First-principles data

Formula, Symmetry, Method, Result
triclinic Sr4HfN4, "P-1, triclinic", DFT-r2SCAN, number of electrons in occupied 5d states per Hf atom 2.6; DOS-weighted average of E − E_VBM over occupied Hf 5d states -2.07 eV; number of electrons in occupied 2p states per N atom 4.6; DOS-weighted average of E − E_VBM over occupied N 2p states -1.20 eV
BaAu2BiSb, P21/m, r2SCAN+rVV10, number of electrons in occupied 6p states per Bi atom 3.9; EF-referenced center of mass of the occupied Bi 6p partial DOS -2.95 eV; number of electrons in occupied 5s states per Sb atom 1.8; EF-referenced center of mass of the occupied Sb 5s partial DOS -9.47 eV; number of electrons in occupied 5p states per Sb atom 3.8; EF-referenced center of mass of the occupied Sb 5p partial DOS -3.40 eV
trigonal Y2Pt6B, "P-3m1, trigonal", DFT-r2SCAN, number of electrons in occupied 4d states per Y atom 2.1; EF-referenced center of mass of the occupied Y 4d partial DOS -3.51 eV; number of electrons in occupied 5d states per Pt atom 9.0; EF-referenced center of mass of the occupied Pt 5d partial DOS -3.50 eV; number of electrons in occupied 2p states per B atom 2.5; EF-referenced center of mass of the occupied B 2p partial DOS -5.86 eV
monoclinic Li5OsO5, "C2/m, monoclinic", DFT-r2SCAN, number of electrons in occupied 5d states per Os atom 5.3; DOS-weighted average of E − E_VBM over occupied Os 5d states -4.46 eV; number of electrons in occupied 2p states per O atom 5.2; DOS-weighted average of E − E_VBM over occupied O 2p states -3.52 eV
tetragonal InGa2Al, "P4/mmm, tetragonal", DFT-r2SCAN, number of electrons in occupied 5s states per In atom 1.2; EF-referenced center of mass of the occupied In 5s partial DOS -4.60 eV; number of electrons in occupied 5p states per In atom 1.7; EF-referenced center of mass of the occupied In 5p partial DOS -4.21 eV; number of electrons in occupied 4s states per Ga atom 1.3; EF-referenced center of mass of the occupied Ga 4s partial DOS -5.21 eV
K2HgCl4·H2O, Pbam, DFT-r2SCAN, number of electrons in occupied 1s states per H atom 0.4; DOS-weighted average of E − E_VBM over occupied H 1s states -6.71 eV; number of electrons in occupied 3p states per Cl atom 5.7; DOS-weighted average of E − E_VBM over occupied Cl 3p states -1.33 eV
trigonal Bi2Sn2Te5, "P-3m1, trigonal", r2SCAN+rVV10, number of electrons in occupied 6s states per Bi atom 2.0; EF-referenced center of mass of the occupied Bi 6s partial DOS -11.68 eV; number of electrons in occupied 6p states per Bi atom 2.7; number of electrons in occupied 5s states per Sn atom 1.8; EF-referenced center of mass of the occupied Sn 5s partial DOS -6.57 eV; number of electrons in occupied 5p states per Sn atom 2.1
tetragonal Y4ZnIn3, "P4/mmm, tetragonal", DFT-r2SCAN, number of electrons in occupied 4d states per Y atom 2.2; EF-referenced center of mass of the occupied Y 4d partial DOS -1.89 eV; number of electrons in occupied 3d states per Zn atom 9.9; EF-referenced center of mass of the occupied Zn 3d partial DOS -7.28 eV; number of electrons in occupied 5s states per In atom 1.2; EF-referenced center of mass of the occupied In 5s partial DOS -5.84 eV
orthorhombic PdCr2O6, "Pnnm, orthorhombic", r2SCAN+U, number of electrons in occupied 4d states per Pd atom 7.8; DOS-weighted average of E − E_VBM over occupied Pd 4d states -4.18 eV; number of electrons in occupied 3d states per Cr atom 3.9; DOS-weighted average of E − E_VBM over occupied Cr 3d states -3.26 eV; number of electrons in occupied 2p states per O atom 4.8; DOS-weighted average of E − E_VBM over occupied O 2p states -3.61 eV
orthorhombic Ba2Pd5Sb4, "Fmmm, orthorhombic", r2SCAN+rVV10, number of electrons in occupied 5p states per Ba atom 6.0; EF-referenced center of mass of the occupied Ba 5p partial DOS -13.93 eV; number of electrons in occupied 4d states per Pd atom 9.4; EF-referenced center of mass of the occupied Pd 4d partial DOS -3.22 eV; number of electrons in occupied 5s states per Sb atom 1.6; EF-referenced center of mass of the occupied Sb 5s partial DOS -9.87 eV
tetragonal BaRhZn2In, "P4/mmm, tetragonal", DFT-r2SCAN, number of electrons in occupied 5s states per In atom 1.5; EF-referenced center of mass of the occupied In 5s partial DOS -5.62 eV; number of electrons in occupied 5p states per In atom 2.7; EF-referenced center of mass of the occupied In 5p partial DOS -2.24 eV
trigonal InGeO3, "P-31m, trigonal", DFT-r2SCAN, number of electrons in occupied 4p states per Ge atom 1.3; DOS-weighted average of E − E_VBM over occupied Ge 4p states -4.01 eV; number of electrons in occupied 2p states per O atom 5.0; DOS-weighted average of E − E_VBM over occupied O 2p states -2.86 eV
monoclinic Mn16GeC4, "C2/m, monoclinic", DFT-r2SCAN, number of electrons in occupied 3d states per Mn atom 5.6; EF-referenced center of mass of the occupied Mn 3d partial DOS -2.93 eV; number of electrons in occupied 4s states per Ge atom 1.5; EF-referenced center of mass of the occupied Ge 4s partial DOS -10.08 eV; number of electrons in occupied 4p states per Ge atom 3.5; EF-referenced center of mass of the occupied Ge 4p partial DOS -4.33 eV
rhombohedral LaGdS2, "R-3m, rhombohedral", DFT-r2SCAN, number of electrons in occupied 3p states per S atom 4.5; EF-referenced center of mass of the occupied S 3p partial DOS -4.93 eV
tetragonal MgPt7Sn2P2, "I4/mmm, tetragonal", DFT-r2SCAN, number of electrons in occupied 5d states per Pt atom 8.9; EF-referenced center of mass of the occupied Pt 5d partial DOS -3.53 eV; number of electrons in occupied 5s states per Sn atom 1.6; EF-referenced center of mass of the occupied Sn 5s partial DOS -7.08 eV; number of electrons in occupied 5p states per Sn atom 2.4; EF-referenced center of mass of the occupied Sn 5p partial DOS -3.30 eV
tetragonal Cs3Ge2Br7, "I4/mmm, tetragonal", r2SCAN+rVV10, number of electrons in occupied 5p states per Cs atom 6.0; DOS-weighted average of E − E_VBM over occupied Cs 5p states -8.47 eV; number of electrons in occupied 4s states per Ge atom 1.9; DOS-weighted average of E − E_VBM over occupied Ge 4s states -7.17 eV; number of electrons in occupied 4p states per Ge atom 1.7; number of electrons in occupied 4p states per Br atom 5.5